Simulation summary

## Heusler GaCo2Fe
HSE06 results
net moment per formula unit: 5.52 μB

## cubic ReWNb2 (Fm-3m)
r²SCAN results
net moment: 0.00 μB per formula unit

## tetragonal Ga5Fe11Mn4 (P4/m)
r²SCAN results
total magnetic moment: 39.78 μB/formula unit

## rhombohedral Mn5Ge3O12 (R3)
r2SCAN+rVV10 results
magnetic moment: 0.00 μB/formula unit

## cubic Al2Ru6Eu3 (Im-3m)
PBE+U results
remark: another spin order may be lower
total magnetic moment: 22.68 μB/formula unit

## tetragonal PtMg2 (I4/mcm)
r²SCAN results
net magnetic moment per formula unit: 0.00 μB

## orthorhombic CdSrSb2 (Pnma)
r2SCAN+rVV10 results
total magnetic moment: 0.00 μB/formula unit

## Be3As2 (I-42d)
r2SCAN+rVV10 results
net magnetic moment: 0.00 μB/formula unit

## triclinic SiC2F5 (P-1)
r²SCAN results
net moment: 0.00 μB per formula unit

## trigonal SnAl2Fe6Si3 (P3m1)
PBE results
remark: another spin order may be lower
total spin moment: 8.10 μB per formula unit

## orthorhombic MoBe2O4 (Pnma)
r²SCAN results
magnetic moment: 0.00 μB per formula unit

## monoclinic Ti5O8 (Cm)
r²SCAN results
remark: the magnetic order is undecided
magnetic moment per formula unit: 0.41 μB

## rhombohedral CuFeSbAsSe6 (R3)
r²SCAN results
remark: another spin order may be lower
magnetic moment: 1.66 μB per formula unit

## orthorhombic Ni2CoMn (Pmmm)
PBEsol results
net magnetic moment: 0.00 μB per formula unit

## FePt2 (Cmcm)
r²SCAN results
net moment: 4.02 μB/formula unit

## trigonal Cu2Ni3Ru (P3m1)
PBEsol results
remark: another spin order may be lower
net magnetic moment per formula unit: 1.33 μB

## monoclinic CrNaCl3 (Cc)
r2SCAN+rVV10 results
total spin moment: 4.0 μB per formula unit

## trigonal Ge2As2Te5 (P-3m1)
r2SCAN+rVV10 results
net moment per formula unit: 0.00 μB

## cubic TiGe3 (Pm-3m)
PBEsol results
magnetic moment: 0.00 μB per formula unit

## RhCo (R-3m)
r²SCAN results
remark: another spin order may be lower
magnetic moment: 2.78 μB/formula unit

## monoclinic ZrO2 (P21/c)
PBE results
net magnetic moment: 0.00 μB per formula unit

## triclinic GaP3N6 (P-1)
r²SCAN results
magnetic moment: 0.00 μB per formula unit

## orthorhombic SnNi5As2 (Immm)
r²SCAN results
net moment: 0.00 μB per formula unit

## rhombohedral Sn7Sb2Te2 (R-3m)
PBEsol results
total spin moment per formula unit: 0.00 μB